Simulation summary

Compound; Symmetry; Method; Result
monoclinic FeMn₂I₆; C2/m, no. 12; r2SCAN+U+rVV10; "hole density of states mass 3.9 m_e; effective density of valence states at 300 K 2e+20 per cm³; distance to the next valence band of its spin 0.01 eV"
orthorhombic RbH₂SeI; Pmma, no. 51; r2SCAN+rVV10; "hole density of states mass 2.3 m_e; effective density of valence states at 300 K 8.9e+19 per cm³; distance to the next valence band 0.00 eV"
triclinic Zr₂Te₄O₁₁Br₂; P1̄, no. 2; r2SCAN+rVV10; "hole density of states mass 0.84 m_e; effective density of valence states at 300 K 1.9e+19 per cm³; distance to the next valence band 0.31 eV"
monoclinic C₅H₃CuIN₃S; P2₁/c, no. 14; r2SCAN+rVV10; "hole density of states mass 5.8 m_e; effective density of valence states at 300 K 3.5e+20 per cm³; distance to the next valence band 0.00 eV"